Computed values

tetragonal BiOI (P4/nmm) | r2SCAN+rVV10 and r2SCAN | electron Fröhlich coupling constant 1.97 | polaron binding energy for electrons 53 meV | hole Fröhlich coupling constant 2.85 | polaron binding energy Ep (holes) 79 meV | average longitudinal optical (LO) phonon energy 27 meV
Na3AuO2 (P42/mnm) | r²SCAN | electron Fröhlich coupling constant 4.57 | polaron binding energy for electrons 162 meV | conduction-band polaron mass 4.7 m_e | hole Fröhlich coupling constant 7.81 | average longitudinal optical (LO) phonon energy 33 meV
Ba2Lu2O5 (Ima2) | r²SCAN | electron Fröhlich coupling constant 2.42 | polaron binding energy for electrons 131 meV | conduction-band polaron mass 0.87 m_e | hole Fröhlich coupling constant 3.76 | polaron binding energy Ep (holes) 211 meV | average longitudinal optical (LO) phonon energy 52 meV
Ga2 In1 N3 (#36) | r²SCAN | electron Fröhlich coupling constant 0.351 | polaron binding energy for electrons 29 meV | conduction-band polaron mass 0.15 m_e | hole Fröhlich coupling constant 1.07 | polaron binding energy Ep (holes) 89 meV | h⁺ polaron eff. mass 1.8 m_e
SrZnB2O5 (C2) | r²SCAN | electron Fröhlich coupling constant 2.71 | polaron binding energy for electrons 148 meV | conduction-band polaron mass 0.88 m_e | average longitudinal optical (LO) phonon energy 53 meV
ZrTiO4 (P21212) | r²SCAN | electron Fröhlich coupling constant 4.58 | polaron binding energy for electrons 407 meV | conduction-band polaron mass 18 m_e | average longitudinal optical (LO) phonon energy 83 meV
B2 Ca1 O6 Si1 (#148) | r²SCAN | electron Fröhlich coupling constant 4.26 | polaron binding energy for electrons 384 meV | conduction-band polaron mass 6.0 m_e | hole Fröhlich coupling constant 6.20 | average longitudinal optical (LO) phonon energy 85 meV
CdS (R3m) | r2SCAN+rVV10 and r2SCAN | electron Fröhlich coupling constant 0.533 | polaron binding energy for electrons 20 meV | conduction-band polaron mass 0.17 m_e | hole Fröhlich coupling constant 1.25 | polaron binding energy Ep (holes) 47 meV | h⁺ polaron eff. mass 1.3 m_e
Cu1 Ga1 O8 S2 (#12) | r²SCAN | electron Fröhlich coupling constant 2.67 | polaron binding energy for electrons 148 meV | conduction-band polaron mass 0.94 m_e | hole Fröhlich coupling constant 12.4 | average longitudinal optical (LO) phonon energy 54 meV
magnesium telluride (MgTe) (#136) | r2SCAN+rVV10 and r2SCAN | electron Fröhlich coupling constant 0.601 | polaron binding energy for electrons 21 meV | conduction-band polaron mass 0.22 m_e | hole Fröhlich coupling constant 1.63 | polaron binding energy Ep (holes) 59 meV | h⁺ polaron eff. mass 1.7 m_e
lithium aluminum telluride (LiAlTe₂) (#122) | r2SCAN+rVV10 and r2SCAN | electron Fröhlich coupling constant 0.544 | polaron binding energy for electrons 22 meV | conduction-band polaron mass 0.42 m_e | hole Fröhlich coupling constant 0.644 | polaron binding energy Ep (holes) 26 meV | h⁺ polaron eff. mass 0.57 m_e
F8 Sb1 Y1 (#11) | r²SCAN | electron Fröhlich coupling constant 4.74 | polaron binding energy for electrons 237 meV | conduction-band polaron mass 3.2 m_e | hole Fröhlich coupling constant 19.1 | average longitudinal optical (LO) phonon energy 47 meV
HfFeRuSi (F-43m) | r²SCAN | electron Fröhlich coupling constant 0.399 | polaron binding energy for electrons 16 meV | hole Fröhlich coupling constant 0.188 | polaron binding energy Ep (holes) 7.7 meV | h⁺ polaron eff. mass 0.30 m_e | average longitudinal optical (LO) phonon energy 41 meV
bismuth disulfide (BiS₂) (#4) | r2SCAN+rVV10 and r2SCAN | electron Fröhlich coupling constant 0.742 | polaron binding energy for electrons 19 meV | conduction-band polaron mass 0.29 m_e | hole Fröhlich coupling constant 1.24 | polaron binding energy Ep (holes) 31 meV | h⁺ polaron eff. mass 0.94 m_e
F8 Mg2 Sr1 Zn1 (#65) | r²SCAN | electron Fröhlich coupling constant 5.32 | polaron binding energy for electrons 239 meV | conduction-band polaron mass 2.5 m_e | average longitudinal optical (LO) phonon energy 42 meV
C3 Ca3 Se1 (#187) | r²SCAN | electron Fröhlich coupling constant 3.02 | polaron binding energy for electrons 122 meV | conduction-band polaron mass 2.8 m_e | hole Fröhlich coupling constant 2.14 | polaron binding energy Ep (holes) 84 meV | h⁺ polaron eff. mass 1.2 m_e
Al1 Cu1 Se4 Zn2 (#121) | r²SCAN | electron Fröhlich coupling constant 0.319 | polaron binding energy for electrons 10 meV | conduction-band polaron mass 0.15 m_e | hole Fröhlich coupling constant 0.726 | polaron binding energy Ep (holes) 24 meV | average longitudinal optical (LO) phonon energy 33 meV
Be2 Mg1 P2 (#164) | r²SCAN | electron Fröhlich coupling constant 0.529 | polaron binding energy for electrons 27 meV | conduction-band polaron mass 0.36 m_e | hole Fröhlich coupling constant 0.711 | polaron binding energy Ep (holes) 36 meV | h⁺ polaron eff. mass 0.75 m_e
Ag2 Be1 S4 Sn1 (#121) | r²SCAN | electron Fröhlich coupling constant 0.399 | polaron binding energy for electrons 15 meV | conduction-band polaron mass 0.22 m_e | hole Fröhlich coupling constant 0.787 | polaron binding energy Ep (holes) 29 meV | h⁺ polaron eff. mass 0.95 m_e
O7 Ti2 Zn3 (#36) | r²SCAN | electron Fröhlich coupling constant 3.54 | polaron binding energy for electrons 278 meV | average longitudinal optical (LO) phonon energy 76 meV
O8 Ti3 Zn2 (#12) | r²SCAN | electron Fröhlich coupling constant 3.24 | polaron binding energy for electrons 237 meV | conduction-band polaron mass 3.4 m_e | hole Fröhlich coupling constant 3.49 | polaron binding energy Ep (holes) 262 meV | h⁺ polaron eff. mass 4.7 m_e
ramsdellite titanium dioxide (#62) | r²SCAN | electron Fröhlich coupling constant 3.30 | polaron binding energy for electrons 302 meV | conduction-band polaron mass 6.2 m_e | hole Fröhlich coupling constant 3.05 | polaron binding energy Ep (holes) 282 meV | average longitudinal optical (LO) phonon energy 88 meV
Ga2 Se1 Te3 Zn1 (#1) | r2SCAN+rVV10 and r2SCAN | electron Fröhlich coupling constant 0.306 | polaron binding energy for electrons 7.8 meV | conduction-band polaron mass 0.22 m_e | hole Fröhlich coupling constant 0.444 | polaron binding energy Ep (holes) 11 meV | average longitudinal optical (LO) phonon energy 25 meV
Ag2 B1 S4 Sb1 (#31) | r²SCAN | electron Fröhlich coupling constant 1.22 | polaron binding energy for electrons 30 meV | conduction-band polaron mass 0.75 m_e | average longitudinal optical (LO) phonon energy 24 meV